tetragonal GaGeMoO6 (P42nm) was studied in r2SCAN+U and HSE06 (remark: signs depend on the cell's orientation), where its piezoelectric stress coefficient (e15) equals 0.15 C/m², its piezoelectric stress coefficient (e31) equals 0.08 C/m² and its piezoelectric stress coefficient (e33) equals -0.41 C/m².
Within r2SCAN, Ba3Al2N4 (C2/c) (at 300 K) is found to have a frequency below which heat is carried (50%) of 66 cm-1 and a frequency below which heat is carried (90%) of 387 cm-1.
Mobile electrons in trigonal Hf2SeS3 (P-3m1) was studied in HSE06 with spin–orbit coupling, where its highest power factor over relaxation time (with a coefficient of at least 100 microvolt per K, 300 K) equals 3.8 ×10¹⁰ W/(m K² s).
trigonal potassium calcium thulium bromide KCaTmBr6 (P-31c) was studied in r2SCAN+rVV10, where its field gradient's asymmetry (Br) equals 0.80, its quadrupole coupling size (Br) equals 61.5 MHz and its highest NQR line (Br) equals 33.9 MHz.
The (001) surface of V9S8 (P1) (ending in V2S2 over 2 S, from the bulk band edges) was studied in r2SCAN, where its surface ionization energy equals 4.32 eV.
Mobile electrons in monoclinic ZnSnSbAs (Cc) was studied in r2SCAN with spin–orbit coupling (remark: The undoped crystal's own electrons and holes change the coefficient by 10 μV/K or more up to 10¹⁸ per cm³ at 600 K and up to 10¹⁹ at 900 K, and the second set's often at heavier doping and lower temperature too. Those values hang on the gap, and on giving electrons and holes the same relaxation time. r2SCAN usually makes a gap too narrow. HSE06 gives these bands a gap of 0.45 eV), where its Seebeck coefficient at 300 K (doping 1e+18 per cm³) equals -84 μV/K, its Seebeck coefficient at 300 K (doping 1e+19 per cm³) equals -82 μV/K and its Seebeck coefficient at 300 K (doping 1e+20 per cm³) equals -69 μV/K.
orthorhombic Ir5Pd intermetallic (Cmmm) was studied in r2SCAN, where its field gradient Vzz (Pd) equals 0.55 ×10²¹ V/m², its quadrupole coupling size (Pd) equals 8.72 MHz and its highest NQR line (Pd) equals 2.59 MHz.
Within r2SCAN, a (116)-oriented surface of tetragonal barium copper antimonide BaCu2Sb2 (I4/mmm) (outermost layer CuSb2, subsurface Ba3Cu4Sb2) is found to have a surface energy of 0.55 J/m2.